Within r2SCAN, TiHg2Cd (space group P4/mmm) is found to have a states at Fermi level with spin-orbit coupling of 0.54 per eV per atom.

Au₃Sc₄Y₂C₃ (space group C2/c) was studied in r2SCAN, where its states at Fermi level with spin-orbit coupling equals 0.61 per eV per atom.

Within r²SCAN+rVV10, AuRbBr₅ (space group C2/c) is found to have a states at Fermi level with spin-orbit coupling of 0.05 per eV per atom.

Sn₇Pd₂Ca₃ (space group Cmmm) was studied in r2SCAN, where its states at Fermi level with spin-orbit coupling equals 0.40 per eV per atom.